First-principles data

At the PBEsol+DMFT level, TiCu2Al [P4/mmm] (P4/mmm order with 67% unlike pairs) shows a γ<sub>el</sub> of 8.980 mJ/(mol K²).
According to r²SCAN, Ba2Cu2GaF12 [P-1] has a constant-volume heat capacity at 50 K of 80 J/(mol K), a constant-volume heat capacity at 100 K of 190 J/(mol K), a constant-volume heat capacity at 200 K of 314 J/(mol K), a constant-volume heat capacity at 298 K of 366 J/(mol K), a constant-volume heat capacity at 600 K of 408 J/(mol K) and a constant-volume heat capacity at 1000 K of 418 J/(mol K).
According to PBEsol+DMFT, the Zr-Co-Ni-Pd compound Zr<sub>2</sub>Co<sub>2</sub>NiPd [#12] has a γ<sub>el</sub> of 20.730 mJ/(mol K²).
According to r²SCAN, MgTi<sub>2</sub>O<sub>2</sub>(PO<sub>4</sub>)<sub>2</sub> [#14] has a constant-volume heat capacity at 50 K of 22 J/(mol K), a constant-volume heat capacity at 100 K of 84 J/(mol K), a constant-volume heat capacity at 200 K of 184 J/(mol K), a constant-volume heat capacity at 298 K of 244 J/(mol K), a constant-volume heat capacity at 600 K of 324 J/(mol K) and a constant-volume heat capacity at 1000 K of 354 J/(mol K).
At the PBEsol+DMFT level, lithium cobalt silicide (LiCo<sub>2</sub>Si) [#225] shows a γ<sub>el</sub> of 4.784 mJ/(mol K²).
At the r²SCAN level, RuPdZnAl [F-43m] shows a formation energy relative to the convex hull of 75 meV per atom, a cohesive energy of the solid of 4.45 eV atom⁻¹, an electronic density of states at the Fermi level N(E<sub>F</sub>) of 0.32 per eV per atom, a band value of the electronic specific heat coefficient of 2.96 mJ/(mol K²) and a mass per unit volume of 9.21 g cm⁻³.
At the PBEsol+DMFT level, the Fe-Ir-In compound Fe<sub>4</sub>IrIn<sub>5</sub> [#123] shows a γ<sub>el</sub> of 148.8 mJ/(mol K²).
At the r²SCAN+rVV10 level, La4PtTeSe2 [P2/m] shows a formation energy relative to the convex hull of 53 meV per atom, a cohesive energy of the solid of 5.72 eV atom⁻¹, an electronic density of states at the Fermi level N(E<sub>F</sub>) of 0.63 per eV per atom, a band value of the electronic specific heat coefficient of 11.84 mJ/(mol K²), a mass per unit volume of 7.25 g cm⁻³ and a formation energy with SOC of -1.846 eV atom⁻¹.
According to r²SCAN, La2Cu3ZnSn4 [P-4m2] has a formation energy relative to the convex hull of 0.0 meV per atom, a cohesive energy of the solid of 3.92 eV atom⁻¹, an electronic density of states at the Fermi level N(E<sub>F</sub>) of 0.28 per eV per atom, a band value of the electronic specific heat coefficient of 6.6 mJ/(mol K²), a mass per unit volume of 7.67 g cm⁻³ and a formation energy with SOC of -0.510 eV atom⁻¹.
According to PBEsol+DMFT, niobium palladium silicide (NbPdSi) [#62] (-1% uniaxial strain along [100]) has a γ<sub>el</sub> of 4.452 mJ/(mol K²).
According to PBEsol+DMFT, the V-Fe-Pt compound VFe<sub>2</sub>Pt<sub>2</sub> [#12] (-2% uniaxial strain along [010]) has a γ<sub>el</sub> of 53.05 mJ/(mol K²).
At the PBEsol+DMFT level, Ti3In [Pm-3n] shows a γ<sub>el</sub> of 15.680 mJ/(mol K²).
At the r²SCAN level, nickel ruthenium sulfide (Ni<sub>2</sub>RuS<sub>4</sub>) [#74] shows a formation energy relative to the convex hull of 96 meV per atom, a cohesive energy of the solid of 4.40 eV atom⁻¹, an electronic density of states at the Fermi level N(E<sub>F</sub>) of 0.53 per eV per atom, a band value of the electronic specific heat coefficient of 8.75 mJ/(mol K²) and a mass per unit volume of 5.32 g cm⁻³.
At the r²SCAN level, breithauptite (nickel antimonide) (NiSb) shows a formation energy relative to the convex hull of 0.0 meV per atom, a cohesive energy of the solid of 3.85 eV atom⁻¹, an electronic density of states at the Fermi level N(E<sub>F</sub>) of 0.43 per eV per atom, a band value of the electronic specific heat coefficient of 2.02 mJ/(mol K²), a mass per unit volume of 8.75 g cm⁻³ and a formation energy with SOC of -0.250 eV atom⁻¹. Experimentally, it has a density of 8.639 g/cm³ (breithauptite, niccolite type, 298 K, X-ray diffraction) and a formation enthalpy of -66.2 kJ/mol (NiAs type, 298 K).
At the r²SCAN+rVV10 level, barium iron arsenide (Ba<sub>2</sub>FeAs<sub>2</sub>) [#72] shows a formation energy relative to the convex hull of 61 meV per atom, a cohesive energy of the solid of 4.09 eV atom⁻¹, an electronic density of states at the Fermi level N(E<sub>F</sub>) of 0.08 per eV per atom, a band value of the electronic specific heat coefficient of 0.90 mJ/(mol K²) and a mass per unit volume of 5.38 g cm⁻³.
At the r²SCAN, quasi-harmonic to first order, at constant pressure, with the electrons' part, if any level, hafnium zirconium carbide (HfZr<sub>4</sub>C<sub>4</sub>) [#87] shows a heat capacity at constant pressure at 300 K (r2SCAN) of 179.1 J/(mol K).
At the PBEsol+DMFT level, the Nb-Sn compound NbSn [#221] shows a γ<sub>el</sub> of 4.426 mJ/(mol K²).
According to r²SCAN, strontium aluminum germanide (Sr<sub>2</sub>Al<sub>3</sub>Ge) [#25] has a formation energy relative to the convex hull of 29 meV per atom, a cohesive energy of the solid of 3.47 eV atom⁻¹, an electronic density of states at the Fermi level N(E<sub>F</sub>) of 0.30 per eV per atom, a band value of the electronic specific heat coefficient of 4.32 mJ/(mol K²) and a mass per unit volume of 3.38 g cm⁻³.
According to r²SCAN, TiVCrMn [P4mm] has a formation energy relative to the convex hull of 51 meV per atom, a cohesive energy of the solid of 4.08 eV atom⁻¹, an electronic density of states at the Fermi level N(E<sub>F</sub>) of 0.83 per eV per atom, a band value of the electronic specific heat coefficient of 7.84 mJ/(mol K²) and a mass per unit volume of 6.15 g cm⁻³.
At the r²SCAN level, the Y-Rh-In compound Y<sub>6</sub>RhIn<sub>2</sub> [#189] shows a formation energy relative to the convex hull of 32 meV per atom, a cohesive energy of the solid of 4.44 eV atom⁻¹, an electronic density of states at the Fermi level N(E<sub>F</sub>) of 0.85 per eV per atom, a band value of the electronic specific heat coefficient of 17.91 mJ/(mol K²) and a mass per unit volume of 5.70 g cm⁻³.
At the r²SCAN+rVV10 level, barium bismuth oxide (Ba<sub>6</sub>Bi<sub>3</sub>O<sub>2</sub>) [#139] shows a formation energy relative to the convex hull of 64 meV per atom, a cohesive energy of the solid of 4.20 eV atom⁻¹, an electronic density of states at the Fermi level N(E<sub>F</sub>) of 0.54 per eV per atom, a band value of the electronic specific heat coefficient of 14.0 mJ/(mol K²), a mass per unit volume of 6.17 g cm⁻³ and a formation energy with SOC of -1.788 eV atom⁻¹.
According to r²SCAN, the La-Co-Ir-In compound La<sub>6</sub>CoIrIn<sub>2</sub> [#139] has a formation energy relative to the convex hull of 106 meV per atom, a cohesive energy of the solid of 4.44 eV atom⁻¹, an electronic density of states at the Fermi level N(E<sub>F</sub>) of 0.97 per eV per atom, a band value of the electronic specific heat coefficient of 22.9 mJ/(mol K²), a mass per unit volume of 6.76 g cm⁻³ and a formation energy with SOC of -0.415 eV atom⁻¹.
At the PBEsol+DMFT level, RhPtO2 [R-3m] (remark: doubtful: the k-mesh, or the interpolation on it, may be too coarse) shows a γ<sub>el</sub> of 1.116 mJ/(mol K²).
According to r²SCAN, CuSn:In (1 In_Sn per 10 Sn sites) has a relative formation volume of -4.69 %, a formation energy relative to the pure elements of -0.0516 eV/atom and an energy above competing phases of -0.0023 eV/atom.